[r2SCAN meta-GGA] Ba₆Au₃Sb in P2₁/m: resistivity times mean free path along worst axis = 84.0 ×10⁻¹⁶ Ω m²
[r2SCAN+rVV10] CuMnTeSe in R3m: resistivity times mean free path along worst axis = 45.2 ×10⁻¹⁶ Ω m²
[r2SCAN meta-GGA] CaLa₂Mg in P4/mmm: resistivity times mean free path along worst axis = 36.6 ×10⁻¹⁶ Ω m²
[r2SCAN meta-GGA] Ni3Pt4Zn2 in C2/m: resistivity times mean free path along worst axis = 15.5 ×10⁻¹⁶ Ω m², spin polarisation of current = 64 %
[r2SCAN meta-GGA] CuZnP in P3m1: resistivity times mean free path along worst axis = 40.6 ×10⁻¹⁶ Ω m²
[r2SCAN meta-GGA] Ag₂InS₃ in Fdd2: resistivity times mean free path along worst axis = 46.6 ×10⁻¹⁶ Ω m²
[r2SCAN+U] AgCu7F12 in R-3: resistivity times mean free path along worst axis = 147 ×10⁻¹⁶ Ω m², spin polarisation of current = -100 %
[r2SCAN meta-GGA] Mg₂ZrZn in P4mm: resistivity times mean free path along worst axis = 37.7 ×10⁻¹⁶ Ω m²
[r2SCAN meta-GGA] RhZn₃ in P6₃/mmc: resistivity times mean free path along worst axis = 11.6 ×10⁻¹⁶ Ω m²
[r2SCAN+rVV10] ordered RuI₂.₅Cl₀.₅ in Amm2: resistivity times mean free path along worst axis = 904 ×10⁻¹⁶ Ω m²
[r2SCAN meta-GGA] NbIrSi in Pnma: resistivity times mean free path along worst axis = 59.9 ×10⁻¹⁶ Ω m²
[r2SCAN meta-GGA] CoNi2Zn4 in I4/mmm: resistivity times mean free path along worst axis = 22.7 ×10⁻¹⁶ Ω m²
[r2SCAN+rVV10] PtTeSe in P3m1: resistivity times mean free path along worst axis = 28.2 ×10⁻¹⁶ Ω m²
[r2SCAN meta-GGA] FePdSb₄ in P2/m: resistivity times mean free path along worst axis = 119 ×10⁻¹⁶ Ω m²
[r2SCAN meta-GGA] Mg₃Rh₂Pt in P4/mmm: resistivity times mean free path along worst axis = 13.0 ×10⁻¹⁶ Ω m²
[r2SCAN meta-GGA] Sr2YScS4 in P2/m: resistivity times mean free path along worst axis = 24.3 ×10⁻¹⁶ Ω m²
[r2SCAN meta-GGA] La₃Ag in Imm2: resistivity times mean free path along worst axis = 29.7 ×10⁻¹⁶ Ω m²
[r2SCAN meta-GGA] La₂Ir₄Ga₃Al in P-4m2: resistivity times mean free path along worst axis = 24.6 ×10⁻¹⁶ Ω m²
[r2SCAN meta-GGA] Mg3Pd4In in I4/mmm: resistivity times mean free path along worst axis = 9.24 ×10⁻¹⁶ Ω m²
[r2SCAN meta-GGA] CoNi₂Pd in P4/mmm: resistivity times mean free path along worst axis = 9.27 ×10⁻¹⁶ Ω m², spin polarisation of current = 37 %
[r2SCAN+rVV10] Pt₅Bi₈I₃ in C2/m: resistivity times mean free path along worst axis = 143 ×10⁻¹⁶ Ω m²
[r2SCAN meta-GGA] La₂Y₃Sn₂ in C2/m: resistivity times mean free path along worst axis = 521 ×10⁻¹⁶ Ω m²
[r2SCAN meta-GGA] Ca₂Ir₃Ge₅ in Ibam: resistivity times mean free path along worst axis = 30.6 ×10⁻¹⁶ Ω m²
[r2SCAN meta-GGA] Y4Rh3Au in P4/mmm: resistivity times mean free path along worst axis = 12.7 ×10⁻¹⁶ Ω m²